{"formula": "rubidium tantalum sulfide Rb3TaS4", "sg": "I-43m, #217", "xc": "SCAN", "electron effective mass m* [m₀]": 0.93}
{"formula": "francium bismuth chloride FrBi2Cl7", "sg": "Cmmm, #65", "xc": "r2SCAN+rVV10", "electron effective mass m* [m₀]": 0.25}
{"formula": "SiI3At", "sg": "Pmn21, #31", "case": "P = 6 GPa", "xc": "rev-vdW-DF2", "electron effective mass m* [m₀]": 0.40}
{"formula": "MgInF5", "sg": "C2/c", "xc": "r2SCAN meta-GGA", "electron effective mass m* [m₀]": 0.59}
{"formula": "LiCsSO4", "sg": "F-43m, #216", "xc": "v2-sregTM", "electron effective mass m* [m₀]": 0.61}
{"formula": "C6H8Cl2N4S2", "sg": "P21/c, #14", "xc": "r2SCAN+rVV10", "electron effective mass m* [m₀]": 3.90}
{"formula": "cesium silver hafnium selenide Cs2Ag2HfSe4", "sg": "C222, #21", "xc": "LMBJ", "electron effective mass m* [m₀]": 0.66}
{"formula": "Mn2GeSe4", "sg": "I-42m, #121", "case": "under uniaxial strain of -2.4% in the [001] direction", "xc": "HLE16", "electron effective mass m* [m₀]": 0.96}
{"formula": "C8H6FKO3", "sg": "P21/c, #14", "xc": "r2SCAN+rVV10", "electron effective mass m* [m₀]": 3.30}
{"formula": "cadmium oxide Cd3O2", "sg": "Cc, #9", "xc": "r2SCAN meta-GGA", "electron effective mass m* [m₀]": 0.42}
{"formula": "Cs3TeO4H", "sg": "P-43m", "xc": "mBJ", "electron effective mass m* [m₀]": 1.54}
{"formula": "KGdPdO3", "sg": "C2/m", "xc": "r2SCAN meta-GGA", "electron effective mass m* [m₀]": 0.54}
{"formula": "cesium praseodymium promethium sulfide Cs3PrPm2S6", "sg": "C2/m, #12", "xc": "r2SCAN+rVV10", "electron effective mass m* [m₀]": 0.50}
{"formula": "C17H16N4S", "sg": "P-1", "xc": "r2SCAN+rVV10", "electron effective mass m* [m₀]": 3.50}
{"formula": "yttrium sulfide Y2S3", "sg": "C2/m, #12", "xc": "r2SCAN+rVV10", "electron effective mass m* [m₀]": 0.47}
{"formula": "Ca2SiGeO6", "sg": "Fm-3m", "xc": "DFT (PBEsol)", "electron effective mass m* [m₀]": 0.30}
{"formula": "Tl2ZnSnS4", "sg": "I-42m", "xc": "r2SCAN+rVV10", "electron effective mass m* [m₀]": 0.38}
{"formula": "C6H8N2O3", "sg": "C2/c, #15", "xc": "DFT-LDA", "electron effective mass m* [m₀]": 3.44}
{"formula": "NaScCuAgCl6", "sg": "R3", "xc": "r2SCAN meta-GGA", "remark": "doubtful", "electron effective mass m* [m₀]": 3.08}
{"formula": "LuSc2Ga2N5", "sg": "R-3m", "xc": "r2SCAN+D3(BJ)", "electron effective mass m* [m₀]": 0.45}
{"formula": "BiPaSe4", "sg": "P2/m", "xc": "r2SCAN+rVV10", "electron effective mass m* [m₀]": 3.20}
{"formula": "lanthanum cadmium aluminum sulfide La3CdAlS7", "sg": "P63, #173", "xc": "r2SCAN meta-GGA", "electron effective mass m* [m₀]": 1.27}